Computed values

Formula  Symmetry  Functional  Unit cell volume (20 atoms) [Å³]
monoclinic Co$_2$LiO$_6$Sn  C2/m, #12  PBE  238.4